DFT results

amorphous La2O3, interstitial C, mean over sites; hybrid DFT (HSE06) (remark: this method failed its lab check; a learned potential made the glass); effective correlation energy U (charge +3) -1.70 eV; effective correlation energy U (charge +2) 1.79 eV; effective correlation energy U (charge +1) -0.21 eV; effective correlation energy U (charge 0) -0.23 eV; effective correlation energy U (charge -1) 0.11 eV; effective correlation energy U (charge -2) 0.12 eV